According to r2SCAN+rVV10, Rb₂CaCeS₄ in No. 10 has an effective mass of holes at 18° to the bc-plane normal of 0.90 m0, an effective hole mass parallel to b of 1.4 m0 and a hole effective mass at 18° from the c axis of 2.4 m0.
According to r2SCAN+U, Cu₂NiF₆ in No. 12 has an effective mass of holes in a direction inclined at 8° to [101̄] of 1.4 m0, an effective hole mass parallel to b of 4.4 m0 and an effective mass of holes in a direction inclined at 3° to [101] of 13 m0.
According to r2SCAN+rVV10, RbSbCl6 in C2/c has a m*_h (∥ [101]) of 4.4 m0, a m*_h (∥ [101̄]) of 8.6 m0 and an effective hole mass parallel to b of 10 m0.
At the r2SCAN+rVV10 level, C15H12ClFN2O5 in P-1 shows a m_h* (15° from a) of 16 m0 and a hole effective mass at 12° from the c axis of 39 m0.
At the r2SCAN+rVV10 level, K₃SiS₃ in No. 12 shows a m* of holes at 15° from the normal to (001) of 0.87 m0, an effective hole mass parallel to b of 2.3 m0 and a m_h* (15° from a) of 14 m0.
According to r2SCAN+rVV10, K2Tb2US6 in C2/m has an effective hole mass parallel to b of 36 m0.
According to r2SCAN+rVV10, CdOH in No. 12 has an effective hole mass parallel to b of 0.49 m0, a m* of holes at 10° from the normal to (001) of 0.76 m0 and a m_h* (10° from a) of 3.3 m0.
At the r2SCAN level, SrSmCuSe₂S in No. 63 shows a hole effective mass along the a axis of 0.70 m0, an effective hole mass parallel to b of 1.3 m0 and a m_h* along c of 1.3 m0.
At the r2SCAN+rVV10 level, C₆H₄BrNO₂Pb in No. 15 shows an effective mass of holes in a direction inclined at 8° to [101] of 3.2 m0, an effective mass of holes in a direction inclined at 15° to [101̄] of 3.5 m0 and an effective hole mass parallel to b of 41 m0.
According to r2SCAN, cesium sulfamate in No. 14 has an effective hole mass parallel to b of 6.2 m0 and a hole effective mass at 2° from the c axis of 7.2 m0.
According to r2SCAN, FeOsTe₄ in No. 10 has an effective hole mass parallel to b of 0.38 m0, a m_h* (19° from a) of 0.44 m0 and a m* of holes at 19° from the normal to (001) of 0.86 m0.
At the r2SCAN+rVV10 level, (SCl3)(AsF6) in P212121 shows a hole effective mass along the a axis of 11 m0, a m_h* along c of 16 m0 and an effective hole mass parallel to b of 26 m0.